Compound; Space group; Theory; Result
rhombohedral FrPbF3; R3c, No. 161; r²SCAN shifted to the HSE06 gap; "refractive index extrapolated to infinite wavelength 1.72; electronic contribution to the dielectric constant 2.97; index of refraction n for 589 nm light 1.76; birefringence Δn at long wavelengths 0.004; birefringence at 589 nm 0.003; Abbe no. 30"
tetragonal Cs5AgPoO2; P4/mmm, No. 123; r²SCAN shifted to the HSE06 gap+SOC; "refractive index extrapolated to infinite wavelength 1.96; electronic contribution to the dielectric constant 3.85; index of refraction n for 589 nm light 2.13; birefringence Δn at long wavelengths 0.083; birefringence at 589 nm 0.134; direct optical absorption onset E_onset at 1 μm⁻¹ 2.45 eV"
trigonal Cs3BaPb2Cl9; P-3m1, No. 164; r²SCAN shifted to the HSE06 gap+SOC; "refractive index extrapolated to infinite wavelength 1.78; electronic contribution to the dielectric constant 3.16; index of refraction n for 589 nm light 1.84; birefringence Δn at long wavelengths 0.007; birefringence at 589 nm 0.008; Abbe no. 16"
monoclinic Cs2RbCrO4; C2, No. 5; r²SCAN+U shifted to the HSE06 gap; "refractive index extrapolated to infinite wavelength 1.73; electronic contribution to the dielectric constant 3.01; index of refraction n for 589 nm light 1.78; birefringence Δn at long wavelengths 0.018; birefringence at 589 nm 0.021; direct optical absorption onset E_onset at 1 μm⁻¹ 2.51 eV"
trigonal TlSrMoF6; P-31c, No. 163; r²SCAN+U shifted to the HSE06 gap; "refractive index extrapolated to infinite wavelength 1.59; electronic contribution to the dielectric constant 2.54; index of refraction n for 589 nm light 1.62; birefringence Δn at long wavelengths 0.023; birefringence at 589 nm 0.023; Abbe no. 35"
monoclinic Na3CuF7; Cm, No. 8; r²SCAN shifted to the HSE06 gap; "refractive index extrapolated to infinite wavelength 1.79; electronic contribution to the dielectric constant 3.21; index of refraction n for 589 nm light 2.37; birefringence Δn at long wavelengths 0.606; birefringence at 589 nm 1.549; direct optical absorption onset E_onset at 1 μm⁻¹ 1.74 eV"
Zn2(O2)F4; C2/m; r²SCAN+rVV10 shifted to the HSE06 gap; "refractive index extrapolated to infinite wavelength 1.47; electronic contribution to the dielectric constant 2.17; index of refraction n for 589 nm light 1.48; birefringence Δn at long wavelengths 0.066; birefringence at 589 nm 0.068; Abbe no. 65"
K2Ag2TiS4; P42/mcm; r²SCAN+rVV10 shifted to the HSE06 gap; "refractive index extrapolated to infinite wavelength 2.24; electronic contribution to the dielectric constant 5.02; index of refraction n for 589 nm light 2.39; birefringence Δn at long wavelengths 0.046; birefringence at 589 nm 0.042; direct optical absorption onset E_onset at 1 μm⁻¹ 2.79 eV"